orthorhombic MgZr₅Co₆ in Immm by r2SCAN → convex hull distance ΔE_hull 4 meV/atom, atomisation energy per atom 5.15 eV per atom, Fermi-level density of states 0.38 per eV per atom, band value of the electronic specific heat coefficient 10.7 mJ/(mol K²), ρ 7.19 g/cm³
monoclinic Mg₂Ag₂Zn₃ in C2/m by r2SCAN → convex hull distance ΔE_hull 60 meV/atom, atomisation energy per atom 2.03 eV per atom, Fermi-level density of states 0.27 per eV per atom, band value of the electronic specific heat coefficient 4.48 mJ/(mol K²), ρ 6.31 g/cm³